We ran DFT-r2SCAN on hexagonal Hg3Li in No. 194 and found that its cell volume (Z = 2) is 172.1 Å³ and its volume per atom is 21.51 Å³.
We ran BLYP+D3 on monoclinic CdMg2Se4Zn in No. 8 and found that its volume of the conventional unit cell (16 atoms) is 419.4 Å³.
We ran DFT-r2SCAN on monoclinic Ca2Ga2MgN4 in No. 8 and found that its unit cell volume is 242.5 Å³ and its number of atoms in the cell is 18.
When K2AuCl4 in P4/mmm is calculated with MS-PBEl, the volume of the unit cell is 230.0 Å³, the number of atoms in the cell is 7 and the volume per atom is 32.86 Å³.
When orthorhombic Br2EuHO in No. 59 is calculated with DFT-r2SCAN, the cell volume V (10 atoms) is 217.5 Å³.
When monoclinic S6SrW2 in No. 12 is calculated with r2SCAN-L, the unit cell volume (Z = 2) is 427.7 Å³.
We ran DFT (LDA) on trigonal IrO6RhSr in No. 149 (remark: doubtful) and found that its unit-cell volume (Z = 1) is 117.7 Å³.
When MoWFe8 in Cmmm is calculated with r2SCAN+rVV10, the conventional cell volume is 245.0 Å³ and the number of formula units Z is 2.
We ran MACE-MPA-0+D3(BJ) (machine-learned potential) on monoclinic Sb4Se3Te3 in No. 12 and found that its volume of the unit cell (20 atoms) is 586.1 Å³.
When hexagonal N5Ta3Ti2 in No. 187 is calculated with SevenNet-0 (machine-learned potential), the unit cell volume is 106.1 Å³, the number of atoms in the cell is 10 and the volume per atom is 10.61 Å³.
We ran DFT-r2SCAN on hexagonal Fe2Mn3Si3 in No. 193 and found that its conventional cell volume (Z = 2) is 194.9 Å³.
When Fr2KI3 in P-3m1 is calculated with PET-MAD-S 1.6 (machine-learned potential), the conventional cell volume (Z = 2) is 666.0 Å³.
We ran r2SCAN+rVV10 on monoclinic GaNa3Se3 in No. 14 and found that its unit cell volume (28 atoms) is 694.4 Å³.
We ran DFT-r2SCAN on tetragonal AuLa2Ni4P3 in No. 115 and found that its cell volume V (10 atoms) is 161.5 Å³.
When wurtzite MgO in P63mc is calculated with r2SCAN0, the unit cell volume (4 atoms) is 46.24 Å³ and the volume per atom is 11.56 Å³.
We ran vdW-DF2 on rhombohedral CaGe8Mg3 in No. 166 and found that its volume of the unit cell (hexagonal axes) is 875.9 Å³ and its number of formula units Z is 3.
When trigonal Te in No. 152 is calculated with TPSSh, the unit-cell volume is 105.5 Å³ and the number of atoms in the cell is 3.
We ran DFT-r2SCAN on In3Ga4 in Pbcm and found that its volume of the conventional unit cell is 610.4 Å³ and its number of formula units Z is 4.
When V13S27 in P21 is calculated with r2SCAN+rVV10, the cell volume V is 1498 Å³ and the number of formula units Z is 2.
When cubic CuHfRhSn in No. 216 is calculated with DFT-HSE06, the cell volume V is 264.0 Å³ and the number of formula units Z is 4.
When tetragonal BiGaO2S in No. 99 is calculated with HSE06+D3, the unit cell volume (5 atoms) is 79.51 Å³ and the volume per atom is 15.90 Å³.
We ran PET-MAD-S 1.6 (machine-learned potential) on monoclinic Cl4GaINa4 in No. 12 and found that its volume of the unit cell is 508.8 Å³ and its number of atoms in the cell is 20.
When hexagonal AlAs in No. 173 is calculated with r2SCAN+rVV10, the cell volume is 1203 Å³ and the number of formula units Z is 26.
We ran PBE+D3(BJ) on monoclinic SeSn4Te7 in No. 6 and found that its cell volume V is 363.2 Å³, its number of formula units Z is 1 and its volume per atom is 30.27 Å³.
When hexagonal AsLi6Sb in No. 187 is calculated with SevenNet-0 (machine-learned potential), the conventional cell volume is 145.6 Å³ and the number of atoms in the cell is 8.
We ran DFT-r2SCAN on rhombohedral N2Zr3 in No. 166 and found that its unit cell volume (hexagonal axes, Z = 3) is 218.4 Å³.
We ran PET-OMat-S (machine-learned potential) on NiFe in C2/m and found that its unit cell volume is 89.97 Å³, its number of formula units Z is 4 and its volume per atom is 11.25 Å³.
When tetragonal BiIn in No. 136 is calculated with DFT (LDA), the volume of the unit cell is 314.3 Å³ and the number of atoms in the cell is 8.
We ran PET-OMat-S (machine-learned potential) on tetragonal Au2NiSc3 in No. 123 and found that its conventional cell volume (6 atoms) is 110.5 Å³.
We ran r2SCAN+rVV10 on orthorhombic CrCuS3Sn in No. 62 and found that its cell volume V is 448.1 Å³ and its number of formula units Z is 4.
When zincblende GaP in No. 216 is calculated with DFT-r2SCAN, the volume of the conventional unit cell is 162.0 Å³ and the number of atoms in the cell is 8.
We ran DFT-PBE on orthorhombic CFe11TiY in No. 44 and found that its cell volume V (Z = 2) is 349.2 Å³.